MgGa2O4 in R-3m by HSE06 hybrid DFT → total magnetic moment 0.00 μB per formula unit
tetragonal BiLaOSe2 in P4/nmm by vdW-DF3-opt2 → total magnetic moment 0.00 μB per formula unit
Hf2IrGe in Cmc21 by r2SCAN meta-GGA → total magnetic moment 0.00 μB per formula unit
Tl2MgO4 in Fd-3m by r2SCAN meta-GGA → total magnetic moment 0.00 μB per formula unit